First-principles data

formula  space group  method  formation energy [eV per atom]
cubic HoIr2  Fd-3m  MS2  -0.78